Simulation summary

Crystal & Space group & Case & Functional & Remark & Result & measured \\
\hline
PbS (lead sulfide) & Cmcm & - & r2SCAN meta-GGA & - & r2SCAN band gap without spin-orbit coupling 1.35 eV & PbS (cubic, Fm-3m): band gap 0.41 eV (298 K) \\
MgO (magnesium oxide) & - & C-on-Mg substitution, Δμ at the growth limit of lowest defect ΔHf & r²SCAN with HSE06 band edges & further charges may be stable & midgap formation energy 5.94 eV & - \\